Tl2Cd2(SO4)3 in P213 by r²SCAN -> unit cell volume (Z = 4) 1127 Å³
Ca2Ag2SeTeF2 in P4mm by SevenNet-0 (machine-learned potential) -> unit cell volume 161.1 Å³, number of formula units Z 1
Hf2Mn6B in Fm-3m by r²SCAN -> unit cell volume (36 atoms) 496.6 Å³
monoclinic Hf5NbC5 in C2/m, no. 12 by r²SCAN -> unit-cell volume 292.4 Å³, number of formula units Z 2
tetragonal Rh4NiRuAl6 in I4/mmm, no. 139 by GGA-PBEsol -> conventional cell volume (Z = 2) 309.8 Å³
tetragonal Ir in I4/mmm, no. 139 by GFN1-xTB (tight binding) -> unit cell volume (2 atoms) 31.10 Å³, volume per atom 15.55 Å³
Sr2GaO4 in I4/mmm by HSE12s -> cell volume 188.0 Å³, number of formula units Z 2, volume per atom 13.43 Å³
In2AlP2Sb in Imm2 by r²SCAN -> volume of the unit cell 321.1 Å³, number of formula units Z 2
monoclinic AgTe3 in P21/c, no. 14 by r²SCAN -> cell volume V (16 atoms) 516.8 Å³
rhombohedral Ca3In2(SeO3)6 in R-3c, no. 167 by r²SCAN -> volume of the unit cell (hexagonal axes, Z = 6) 2624 Å³
orthorhombic ZrNi2Cu in Cmcm, no. 63 by r²SCAN -> cell volume 212.2 Å³, number of formula units Z 4, volume per atom 13.26 Å³
rhombohedral CsBrCl2 in R-3m, no. 166 by GGA-PBEsol -> volume of the unit cell (hexagonal axes) 382.3 Å³, number of atoms in the cell 12
monoclinic Cs3K(O2)2 in Pm, no. 6 by r²SCAN -> cell volume (8 atoms) 203.8 Å³
hexagonal TiPtSi in P63mc, no. 186 by LAK -> cell volume V (6 atoms) 93.49 Å³
langasite-type Ca3Ga3TaSi2O14 by r²SCAN -> cell volume (23 atoms) 283.4 Å³
orthorhombic K2NiO3 in Cmcm, no. 63 by r2SCAN+U -> cell volume (24 atoms) 353.5 Å³
monoclinic U2CoS5 in C2/c, no. 15 by HSE (remark: doubtful) -> volume of the conventional unit cell 634.2 Å³, number of atoms in the cell 32
tetragonal Ca2Ni4PdAs3 in P-4m2, no. 115 by r²SCAN -> unit cell volume (10 atoms) 160.7 Å³
βII-Li2MnSiO4 by r2SCAN+U -> unit cell volume (Z = 2) 167.5 Å³
Hf2GeSn in R3m by GGA-PBEsol -> conventional cell volume (hexagonal axes) 261.5 Å³, number of atoms in the cell 12, volume per atom 21.80 Å³
C15 ZrMo2 by RPBE -> volume of the conventional unit cell (Z = 8) 448.1 Å³
tetragonal Co4Cu3 in I4/mmm, no. 139 by GGA-PBEsol -> unit-cell volume 151.4 Å³, number of atoms in the cell 14, volume per atom 10.82 Å³
Mg2HfN2 in R-3m by r2SCAN+rVV10 -> cell volume V (hexagonal axes, Z = 6) 400.8 Å³
monoclinic Ra5SiI5 in C2/m, no. 12 by r2SCAN+rVV10 -> unit cell volume 1096 Å³, number of formula units Z 2
orthorhombic ZrTaSi2 in Pmmn, no. 59 by PET-OMAD-S (machine-learned potential) -> unit cell volume 133.0 Å³, number of formula units Z 2
cubic GaAs by revPBE -> cell volume V (Z = 4) 195.8 Å³, volume per atom 24.48 Å³
tetragonal Zn4Bi2S in P4/mmm, no. 123 by GGA-PBE -> unit cell volume (Z = 1) 179.4 Å³
cubic SrCaCd2 in Fm-3m, no. 225 by DFT-LDA -> unit cell volume 443.1 Å³, number of formula units Z 4
tetragonal BaPdGaGe2 in I4mm, no. 107 by r²SCAN -> conventional cell volume (Z = 2) 218.6 Å³
AgAl in Pmmn by r²SCAN -> unit cell volume 65.17 Å³, number of formula units Z 2
tetragonal CaSr3S4 in P4/mmm, no. 123 by r2SCAN+D3(BJ)-ATM -> volume of the conventional unit cell 209.4 Å³, number of formula units Z 1
orthorhombic Cs2MgTe2 in Cmc21, no. 36 by r2SCAN+rVV10 -> cell volume V 875.0 Å³, number of atoms in the cell 20